Simulation summary

With r²SCAN with HSE06 band edges, we obtain for Li$_\text{Mg}$ in trirutile-type Bi$_2$MgO$_6$ (remark: further charges may be stable) a transition level above valence band (+1/-1) of 0.78 eV. Calculations on Ag$_\text{Si}$ in Si with r2SCAN yield a transition level above valence band (+1/0) of 0.06 eV, a transition level above valence band (0/-1) of 0.57 eV and a transition level above valence band (-1/-2) of 0.91 eV. In experiments on Si (Fd-3m), the defect level above the valence band is 0.33 eV (for Ag, donor, atomic configuration uncertain, Hall effect or DLTS) and the defect level above the valence band is 0.34 eV (for Ag, 300 K, acceptor). Calculations on Ni on In's site in SrIn2S4 [Fddd] (site 32h at 0.09 0 0.95) with HSE06 yield a transition level above valence band (+1/0) of 0.07 eV, a transition level below conduction band (+1/0) of 3.15 eV, a transition level above valence band (0/-1) of 0.91 eV and a transition level below conduction band (0/-1) of 2.31 eV. Calculations on Ge vacancy in BeGeAs2 [I-42d] with r²SCAN with HSE06 band edges (remark: further charges may be stable) yield a transition level above valence band (+1/0) of 0.02 eV, a transition level below conduction band (+1/0) of 1.27 eV, a transition level above valence band (0/-3) of 1.26 eV and a transition level below conduction band (0/-3) of 0.04 eV. With r²SCAN with HSE06 band edges, we obtain for N$_\text{S}$ in monoclinic Cu$_2$ZnSiTe$_2$S$_2$ [#5] a transition level above valence band (0/-1) of 0.22 eV and a transition level below conduction band (0/-1) of 1.56 eV. With HSE06, we obtain for Nd$_\text{Zn}$ in chalcopyrite ZnSiAs$_2$ (remark: 4f levels left out) a transition level above valence band (+1/0) of 1.53 eV, a transition level below conduction band (+1/0) of 0.24 eV, a transition level above valence band (0/-1) of 1.65 eV and a transition level below conduction band (0/-1) of 0.11 eV. With HSE06, we obtain for Se$_\text{Cl}$ in monoclinic AgBi$_2$Se$_3$Cl [#11] a transition level above valence band (0/-1) of 0.00 eV and a transition level below conduction band (0/-1) of 1.10 eV. With r²SCAN with HSE06 band edges, we obtain for H$_\text{i}$ in clinobarylite (BaBe$_2$Si$_2$O$_7$) a transition level above valence band (+1/-1) of 4.78 eV and a transition level below conduction band (+1/-1) of 2.86 eV. With HSE06, we obtain for interstitial Fe in amorphous ZrO2 (mean over sites) (remark: this method failed its lab check; a learned potential made the glass) a transition level above valence band (+1/0) of 4.51 eV and a transition level below conduction band (+1/0) of 0.70 eV. With DD-RSH-CAM, we obtain for Cl on O's site in BaGeOF4 [Pbcm] a transition level above valence band (+1/-1) of 6.97 eV and a transition level below conduction band (+1/-1) of 2.33 eV. Calculations on N on Se's site in LiTbSe2 [R-3m] with HSE06 (remark: further charges may be stable; 4f levels left out) yield a transition level above valence band (0/-1) of 0.10 eV and a transition level below conduction band (0/-1) of 2.21 eV. With DD-RSH-CAM, we obtain for Al on Si's site in KBaYSi2O7 [P21/c] (site 4e at 0.33 0.73 0.38) a transition level above valence band (+1/0) of 2.05 eV, a transition level below conduction band (+1/0) of 6.59 eV, a transition level above valence band (0/-1) of 2.58 eV and a transition level below conduction band (0/-1) of 6.05 eV. Calculations on a Be$_\text{In}$-Be$_\text{In}$ pair in InP with r2SCAN (remark: the host may rearrange around Be_In–Be_In(0)) yield a transition level above valence band (0/-2) of 0.12 eV. Calculations on Va$_\text{O}$ in orthorhombic Ca$_5$Ga$_6$O$_{14}$ [#36] (8b position, fractional coordinates 0.16, 0.15, 0.91) with HSE06 (remark: further charges may be stable) yield a transition level above valence band (+2/0) of 2.83 eV and a transition level below conduction band (+2/0) of 2.07 eV. With HSE06, we obtain for Va$_\text{H}$ in tetragonal Ba$_2$YHO$_3$ [#129] a transition level above valence band (+1/0) of 3.24 eV, a transition level below conduction band (+1/0) of 1.34 eV, a transition level above valence band (0/-1) of 3.91 eV and a transition level below conduction band (0/-1) of 0.67 eV. With DD-RSH-CAM, we obtain for Va$_\text{O}$ in monoclinic CaO$_2$ [#15] a transition level above valence band (0/-1) of 3.94 eV, a transition level below conduction band (0/-1) of 3.64 eV, a transition level above valence band (-1/-2) of 4.04 eV and a transition level below conduction band (-1/-2) of 3.54 eV.